InMgFrF₆ in Imma / r²SCAN / mean Fr Bader volume 42.7 Å3 / mean Mg Bader volume 4.4 Å3 / mean In Bader volume 11.1 Å3 / mean F Bader volume 15.7 Å3
Zn₂AsI in I4̄2d / derived from HSE06 and from an estimate of the branch point (r2SCAN+rVV10) / shifted CNL position E_CNL − E_V 1.152 eV
PbBa₂O₃ in P1̄, evaluated at temperature T = 300 K / r²SCAN / 50% quantile of the κ_L-weighted phonon frequency distribution 31 cm⁻¹ / 90% quantile of the κ_L-weighted phonon frequency distribution 120 cm⁻¹
Sr₂CaAs₂O₈ in R3̄m / r²SCAN / mean Sr Bader volume 15.9 Å3 / mean Ca Bader volume 13.0 Å3 / mean As Bader volume 7.3 Å3 / mean O Bader volume 14.6 Å3
Co2PdTe6 in P-31m / r2SCAN+rVV10 (remark: metallic, and in good metals electrons carry most of the heat) / K/μ 2.40 / longitudinal speed of sound 3.37 km s⁻¹ / transverse speed of sound 1.74 km s⁻¹ / average speed of sound 1.95 km s⁻¹ / Debye temperature 204 K / κ_L,min 0.47 W/m·K
crystalline NbTi on top of a-ZrO₂, interfacial oxygen 2 nm⁻² / r²SCAN (remark: a learned potential made the glass) / work function Φ of the detached electrode 4.239 eV / work of separation with slabs frozen at the interface geometry 3.703 J/m²
Ti₄SrO₈ in P1̄ / r2SCAN+U / K/μ 1.80 / longitudinal speed of sound 6.36 km s⁻¹ / transverse speed of sound 3.59 km s⁻¹ / average speed of sound 4.00 km s⁻¹ / Debye temperature 490 K / κ_L,min 1.3 W/m·K
MnAg₂Cl₆ in R3̄ / r2SCAN+U+rVV10 / net spin moment 0.33 μB/atom
CuAcLaO₄ in I4mm / r²SCAN / energy above hull (E_hull) 17 meV per atom / cohesive energy 6.08 eV per atom / density ρ 8.34 g/cc / energy of formation including the spin-orbit interaction -2.832 eV per atom
MoCuAl2 in P4/mmm, -2.4% biaxial strain in the (100) plane / rSCAN / cell volume per atom 13.6 Å³ per atom
Pd_Co at the B-type CoSi₂(111)/Si(111) interface, 1.95·10¹⁴ at./cm² / r²SCAN (remark: an idealized interface; this method failed its lab check) / n-type Schottky barrier Φ_Bn 0.40 eV / hole Schottky barrier height 0.38 eV
Sr₂BN₂F in Pnma, evaluated at temperature T = 600 K / r²SCAN / lattice thermal conductivity along the a axis 1.4 W/m·K / b-direction phonon thermal conductivity k_ph 2.0 W/m·K / c-axis lattice thermal conductivity 1.1 W/m·K
MnSb₂F₁₂ in P1̄ / r2SCAN+U+rVV10 / net spin moment 0.00 μB/atom
Ba₆Se₃TeS₂ in C2/m / HSE / calculated band gap 2.67 eV
Mo(110) on LiTaO3(11−20) (lithium niobate structure) / r2SCAN+rVV10 (remark: this method failed a lab check: a work of adhesion's change between two substrates) / Young contact angle θ_Y 110 deg
2H β-gallium(II) selenide / r2SCAN with independent particles and HSE06's gap / difference in optical absorption threshold between polarizations 1.36 eV / electronic contribution to the relative permittivity at the independent-particle level 7.31 / photovoltaic efficiency limit for an absorber thickness of 500 nm 17.8 % / α(589 nm) 1.08 per μm; vs experiment: electronic permittivity = 5.76 (hexagonal, along c)
Ga₂Mn₂Pa in I4/mmm, (102) surface / r²SCAN / surface energy per unit area 1.81 J/m²
WNa₆O₆ in R3̄ / r²SCAN / m_e* in the ab plane 1.6 m_0 / conduction-band effective mass along c 0.73 m_0
RbSbBrF₃ in P1̄, (11̄0) surface, top layer F, then Sb, from the bulk band edges / r²SCAN / surface ionization energy 6.33 eV
Np₂PaRb₂Se₆ in C2/m / r2SCAN+rVV10 shifted to the HSE06 gap / index of refraction at 589 nm for light polarized perpendicular to the ab-plane 2.18 / refractive index along the b axis at 589 nm 2.64 / index of refraction for a-polarized light (589 nm) 3.08
Sc₂ZnO₄ spinel, mobile holes (h⁺) / r2SCAN with spin–orbit coupling / S at carrier concentration 1e+18 cm⁻³ and T = 900 K 824 uV/K / S at carrier concentration 1e+19 cm⁻³ and T = 900 K 626 uV/K / S at carrier concentration 1e+20 cm⁻³ and T = 900 K 428 uV/K / S at carrier concentration 1e+21 cm⁻³ and T = 900 K 232 uV/K
Bi₃Y₄ in I4̄3d / r²SCAN / cell parameter a 9.377 Å
Al₄InRhSc in P4/mmm / r²SCAN / mean net atomic charge of Sc from Bader analysis 1.36 e / mean net atomic charge of Rh from Bader analysis -4.42 e / mean net atomic charge of In from Bader analysis -1.18 e / mean net atomic charge of Al from Bader analysis 1.06 e
AlGaCu₂Te₄ in I4̄, point defect Mg_Ga / HSE / charge-state transition level (0/1-) referenced to the VBM 0.04 eV / charge-state transition level (0/1-) under the CBM 1.55 eV
SrCaMgPAs in Cmc21, +3.6% biaxial strain in the (100) plane / HSE / calculated min. direct gap 1.859 eV / E(ε) − E(0) 17.29 meV per atom / avg. in-plane stress (+ = tension) 2.932 GPa
UGdLiF₈ in I4̄ / HSE / maximum absolute site-projected moment within Gd spheres 6.86 Bohr magnetons / maximum absolute site-projected moment within U spheres 1.70 Bohr magnetons
tilasite (CaMgAsO₄F), point defect Mo_As / DD-RSH-CAM / charge-state transition level (1+/0) referenced to the VBM 5.61 eV / charge-state transition level (1+/0) under the CBM 3.22 eV
Ni₂Sc₃ in P3̄m1 / r²SCAN / cell volume per atom 18.2 Å³ per atom
ZnRu₂Hf₃ in P4/mmm / r²SCAN / d_NN(Hf–Ru) 2.79 Å / d_NN(Hf–Zn) 2.84 Å
C₁₈H₁₅ClN₂O₂ in P1̄ / r2SCAN+rVV10 / E_form -0.14 eV per atom
V₃Ta₂TiC₃ in P3m1, point defect N_C (site 2 of 3), 16.7% N-doped / optB88-vdW / DOS within ~0.4 eV of E_F 0.600 states/eV per atom
CsAuCdSe2 in Cmme, +1.5% biaxial strain in the (001) plane / r²SCAN / calculated min. direct gap 2.612 eV